r2SCAN meta-GGA run on AlSbO4 [I4_1md] finished: conventional cell volume = 245.5 Å³, number of formula units Z = 4
GGA-PBEsol run on MnTiN2 [P6_3/mmc] (remark: not the ground state) finished: volume of the unit cell = 69.58 Å³, number of atoms in the cell = 8, volume per atom = 8.697 Å³
PET-MAD-S 1.6 (machine-learned potential) run on Ta6CN5 [P-31m] finished: cell volume V (12 atoms) = 128.1 Å³, volume per atom = 10.67 Å³
r2SCAN+U run on Ag2CoPdF6 [P-1] finished: unit cell volume = 132.3 Å³, number of formula units Z = 1
GGA-PBEsol run on SrCu2O3 [Cmmm] finished: unit cell volume (12 atoms) = 156.1 Å³
r2SCAN meta-GGA run on Ni5Pt7 [P4/mmm] finished: volume of the conventional unit cell (12 atoms) = 162.2 Å³, volume per atom = 13.52 Å³
PET-OMAD-S (machine-learned potential) run on HfZr2 [P6/mmm] finished: unit cell volume (3 atoms) = 65.68 Å³, volume per atom = 21.89 Å³
rev-vdW-DF2 run on ScBi7O4S8 [I4mm] finished: conventional cell volume (Z = 2) = 862.7 Å³
GGA-PBEsol run on TiV3Co2Pd2Si4 [Pm] finished: unit cell volume = 154.1 Å³, number of formula units Z = 1
r2SCAN+U run on Li3MnAl2NbO7 [P3m1] finished: volume of the conventional unit cell (Z = 1) = 126.3 Å³, volume per atom = 9.020 Å³
r2SCAN+U run on ZnV2O4 [I4_1/a] finished: unit cell volume = 297.6 Å³, number of formula units Z = 4
r2SCANh run on xenotime YPO4 finished: volume of the unit cell = 285.6 Å³, number of atoms in the cell = 24
HSE06 hybrid DFT run on SrAg2SiSe4 [I-42m] finished: unit cell volume = 405.3 Å³, number of atoms in the cell = 16
r2SCAN+SOC run on Lu3Rh2Pt [P4/mmm] finished: conventional cell volume (6 atoms) = 113.2 Å³
rev-vdW-DF2 run on GeBrCl [Cmc2_1] finished: conventional cell volume (Z = 4) = 341.6 Å³, volume per atom = 28.47 Å³
r2SCAN meta-GGA run on Sr6PuO8 [Fm-3m] finished: unit cell volume (60 atoms) = 1078 Å³, volume per atom = 17.96 Å³
r2SCAN meta-GGA run on CuGaC4N4 [P-43m] finished: conventional cell volume = 196.2 Å³, number of atoms in the cell = 10
HSE06 hybrid DFT run on Ba2SnTe3 [C2/c] finished: unit cell volume = 975.9 Å³, number of atoms in the cell = 24
r2SCAN meta-GGA run on AuGa2AlAs4 [I-42m] finished: conventional cell volume (16 atoms) = 370.2 Å³
PET-MAD-S 1.6 (machine-learned potential) run on KAlO2 [P-3m1] finished: conventional cell volume (4 atoms) = 45.03 Å³
SevenNet-l3i5 (machine-learned potential) run on IrPtSi2 [P2_1/m] finished: cell volume V (Z = 2) = 120.5 Å³
PET-OMat-S (machine-learned potential) run on CoPdNi2Si8 [Cm] finished: cell volume V (24 atoms) = 331.2 Å³
r2SCAN meta-GGA run on CoCr3S6 [R-3] finished: unit cell volume (hexagonal axes) = 490.8 Å³, number of formula units Z = 3
r2SCAN-L run on Mg2Cd2ZnSe5 [Imm2] finished: unit cell volume = 531.2 Å³, number of formula units Z = 2, volume per atom = 26.56 Å³
r2SCAN meta-GGA run on BePbSn2Te4 [P2/m] finished: unit-cell volume = 240.1 Å³, number of formula units Z = 1, volume per atom = 30.02 Å³
GGA-PBE run on PdGa [Pm-3m] finished: volume of the conventional unit cell (2 atoms) = 30.22 Å³, volume per atom = 15.11 Å³
r2SCAN+SOC run on TaWNb [Amm2] finished: conventional cell volume (Z = 4) = 206.1 Å³
GGA-PBEsol run on Hf4Nb3 [I4/mmm] finished: unit cell volume (14 atoms) = 274.7 Å³, volume per atom = 19.62 Å³
r2SCAN meta-GGA run on Rb3As2 [C2/c] finished: volume of the conventional unit cell (Z = 4) = 740.4 Å³
SevenNet-0 (machine-learned potential) run on CrSi2-type TaGe2 finished: cell volume V = 147.7 Å³, number of atoms in the cell = 9
rVV10 run on C4H3N3 [Pc] finished: cell volume V = 207.9 Å³, number of formula units Z = 2, volume per atom = 10.39 Å³
GGA-PBEsol run on LiLa2AgO2Se2 [P-4m2] finished: unit cell volume = 150.3 Å³, number of atoms in the cell = 8